Ga3P2As in Cc by PBEsol => unit-cell volume 501.3 Å³, number of atoms in the cell 24, volume per atom 20.89 Å³
HgAg2SiSe4 in Pc by r2SCAN+rVV10 => unit-cell volume 404.5 Å³, number of atoms in the cell 16
omega-phase titanium by r2SCAN+rVV10 => unit-cell volume 50.62 Å³, number of atoms in the cell 3
ZnRh5 in P4/mmm by r²SCAN => unit-cell volume (Z = 1) 81.83 Å³
Hf2InC MAX phase in P63/mmc by PBE => unit-cell volume (Z = 2) 142.7 Å³
KYTe2O6 in Pnma by RPBE => unit-cell volume (Z = 4) 814.8 Å³, volume per atom 20.37 Å³
Sn2AgTh in P4/mmm by r²SCAN => unit-cell volume 101.1 Å³, number of formula units Z 1
MgCa2F6 in P-3m1 by PBE => unit-cell volume (Z = 1) 115.0 Å³, volume per atom 12.78 Å³
Ge3Sb4 in P31c by LDA => unit-cell volume 833.6 Å³, number of formula units Z 4, volume per atom 29.77 Å³
Sn2Au2CuAg3 in Amm2 by SevenNet-0 (machine-learned potential) => unit-cell volume (Z = 2) 300.2 Å³
VNaSi2O6 in C2/c by r²SCAN => unit-cell volume 426.0 Å³, number of atoms in the cell 40, volume per atom 10.65 Å³
Li6Co5P8O28 in P-1 by r2SCAN+U => unit-cell volume 499.1 Å³, number of atoms in the cell 47